Compound, Space group, Method, Remark, Result
VMg2O3, #12, GGA-PBEsol, -, unit-cell volume 111.8 Å³; number of atoms in the cell 12; volume per atom 9.319 Å³
Ni5Co, #189, HSE03, -, unit-cell volume (6 atoms) 66.64 Å³; volume per atom 11.11 Å³
Bi2Ba4O, #107, r²SCAN, -, unit-cell volume 530.2 Å³; number of formula units Z 2; volume per atom 37.87 Å³
Mg(HF)2(AsF6)2, P-1, r2SCAN+rVV10, -, unit-cell volume 223.8 Å³; number of atoms in the cell 19
villiaumite (NaF), -, DFT-LDA, -, unit-cell volume (8 atoms) 89.54 Å³
wurtzite-stannite CdCu2GeS4, #31, r²SCAN, -, unit-cell volume (16 atoms) 316.6 Å³
L21 SnNiCu2, -, AM05, -, unit-cell volume 212.8 Å³; number of formula units Z 4
ordered Sn0.25Si0.75, #156, PET-OMat-S (machine-learned potential), -, unit-cell volume (4 atoms) 95.74 Å³; volume per atom 23.93 Å³
Sn3Pd4La2, #64, r²SCAN, -, unit-cell volume (Z = 4) 783.4 Å³
Ta8Zn7CdO28, #5, r2SCANh, -, unit-cell volume 1156 Å³; number of formula units Z 2
GaZn3Sc4, #166, optPBE-vdW, -, unit-cell volume (hexagonal axes) 452.8 Å³; number of formula units Z 3
Mg3SnTe, P3m1, r2SCAN+rVV10, -, unit-cell volume 139.7 Å³; number of formula units Z 1
Be5Cu4Mg3, #1, r²SCAN, -, unit-cell volume 140.6 Å³; number of atoms in the cell 12
CoMoSi4, Cmmm, GGA-PBEsol, -, unit-cell volume 152.3 Å³; number of atoms in the cell 12; volume per atom 12.69 Å³
GaTl2LiF6, #225, GGA-PBE, -, unit-cell volume 588.8 Å³; number of atoms in the cell 40
NpCaF5, #9, r²SCAN, -, unit-cell volume (Z = 4) 357.3 Å³; volume per atom 12.76 Å³
CuSn2, Cmmm, DFT-LDA, -, unit-cell volume 254.7 Å³; number of formula units Z 4; volume per atom 21.23 Å³
L12 Cu3Ag, Pm-3m, EAM (force field), -, unit-cell volume (4 atoms) 53.08 Å³
MnMoSb2, #26, r2SCAN+rVV10, -, unit-cell volume (8 atoms) 157.3 Å³; volume per atom 19.66 Å³
YVSe4, P3m1, PBE+D3(BJ), doubtful, unit-cell volume 136.2 Å³; number of atoms in the cell 6
CsH2AsO4, #11, r²SCAN, -, unit-cell volume 248.9 Å³; number of formula units Z 2; volume per atom 15.55 Å³
H3SBr, #160, PET-MAD-S 1.6+D3(BJ) (machine-learned potential), doubtful: it relaxed to a cell whose proportions differ from the given one's by over 8%, "unit-cell volume (hexagonal axes, 15 atoms) 226.3 Å³"
GeHf3C3Sn, #160, GGA-PBE, -, unit-cell volume (hexagonal axes) 439.7 Å³; number of formula units Z 3; volume per atom 18.32 Å³
Y2Sc5N7, #166, PET-OMat-S (machine-learned potential), -, "unit-cell volume (hexagonal axes, 42 atoms) 521.7 Å³"